DFT results

| Crystal | Space group | Method | Remark | Result |
|---|---|---|---|---|
| lithium beryllium aluminum sulfide LiBe₃AlS₅ | #20 | r²SCAN | - | conventional cell volume (40 atoms) 648.4 Å³ |
| Cu₂ZnGeS₃Te | #8 | r²SCAN | - | unit cell volume 327.4 Å³; number of atoms in the cell 16 |
| calcium rhodium fluoride CaRhF₆ | #166 | GGA-PBEsol | - | unit-cell volume (hexagonal axes) 290.9 Å³; number of formula units Z 3 |
| zinc blende InSb | - | RPBE+D3 | - | unit cell volume (Z = 4) 288.4 Å³ |
| HfTi2Ni4Sb4 | Ama2 | PET-OMat-S (machine-learned potential) | - | unit cell volume (44 atoms) 840.8 Å³ |
| ordered SnS₀.₅Te₀.₅ | #123 | CHGNet 0.3.0 (machine-learned potential) | - | unit cell volume 114.2 Å³; number of atoms in the cell 4 |
| lithium palladium hydride LiPd₄H₃ | #71 | r²SCAN | - | volume of the unit cell 163.5 Å³; number of atoms in the cell 16; volume per atom 10.22 Å³ |
| Mn2RuAl | F-43m | r²SCAN | - | unit-cell volume 221.9 Å³; number of formula units Z 4 |
| CoFe intermetallic | #65 | PET-OMat-S (machine-learned potential) | - | volume of the conventional unit cell (4 atoms) 45.57 Å³ |
| ZnInGaTe2Se2 | C2 | DFT-LDA | - | conventional cell volume (Z = 2) 385.0 Å³ |
| Zr3WO8 | P1 | PET-MAD-S 1.6 (machine-learned potential) | - | unit-cell volume (Z = 1) 136.3 Å³ |
| C26H12F6N2S4 | P-1 | PET-MAD-S 1.6+D3(BJ) (machine-learned potential) | doubtful: the cell isn't fully relaxed | unit cell volume 1122 Å³; number of formula units Z 2 |
| ScLaCrGa₆ intermetallic | #216 | GGA-PBE | - | unit cell volume (36 atoms) 691.1 Å³ |
| barium samarium platinum oxide BaSm₂PtO₅ | #127 | GGA-PBE | - | volume of the conventional unit cell (Z = 2) 270.0 Å³ |
| ordered NiZr₀.₅Ti₀.₅ | #12 | MACE-MPA-0 (machine-learned potential) | - | conventional cell volume (16 atoms) 246.5 Å³ |
| RhIrPt intermetallic | #107 | r²SCAN | - | unit-cell volume 259.7 Å³; number of atoms in the cell 18 |
| terbium cobalt boride TbCo₂B₂ | #139 | r²SCAN | not the ground state | volume of the conventional unit cell 116.5 Å³; number of atoms in the cell 10 |
| AlOCl | #59 | BEEF-vdW | - | volume of the unit cell (Z = 2) 95.22 Å³ |
| gallium protactinium telluride GaPaTe | #139 | GGA-PBEsol | - | conventional cell volume (Z = 4) 288.2 Å³ |
| niobium cobalt germanide Nb₄Co₇Ge₆ | #229 | GGA-PBEsol | - | volume of the conventional unit cell (34 atoms) 447.7 Å³ |
| iron titanium oxide Fe₂TiO₄ | #15 | r2SCAN+U | - | cell volume V (Z = 4) 313.6 Å³ |
| MnPt₅ intermetallic | #65 | HSE | - | unit cell volume 181.2 Å³; number of atoms in the cell 12 |
| CsUO₃Br | #11 | r2SCAN+rVV10 | - | volume of the conventional unit cell (Z = 2) 281.4 Å³; volume per atom 23.45 Å³ |
| Mo₂Ir intermetallic | #225 | GGA-PBE | - | volume of the unit cell (Z = 4) 218.5 Å³ |